First-principles data

With SCAN, we obtain for ordered In0.625Ga0.375S (#6) (remark: doubtful: it includes the strain energy of another functional's geometry) an enthalpy of formation of -0.68 eV atom⁻¹.

Calculations on Sr3FeO4F (#140) with r²SCAN+U yield an enthalpy of formation of -2.93 eV atom⁻¹.